Simulation summary

Rb3Li(SeO3)2 (P-3m1) by r2SCAN → volume of the unit cell (12 atoms) 222.8 Å³, volume per atom 18.57 Å³
stannite Cu₂HgSnS₄ by r²SCAN+rVV10 → volume of the unit cell 336.5 Å³, number of formula units Z 2
Ba2 Ca1 Hf3 O9 (Amm2) by PET-OMAD-S (machine-learned potential) → volume of the unit cell 421.9 Å³, number of atoms in the cell 30
As1 Pt1 Rh1 (P6̄2m) by r2SCAN → volume of the unit cell (9 atoms) 137.9 Å³
Au3 Ga1 Sr2 (Pmm2) by PET-OMat-S (machine-learned potential) → volume of the unit cell 155.3 Å³, number of atoms in the cell 6
SrFI (P4/nmm) by PBE+D3(BJ) → volume of the unit cell (6 atoms) 157.6 Å³
B11 TiAg by PET-OMAD-S (machine-learned potential) → volume of the unit cell 66.05 Å³, number of formula units Z 2
α-Zn₃(PO₄)₂ by HSE06 → volume of the unit cell 694.7 Å³, number of formula units Z 4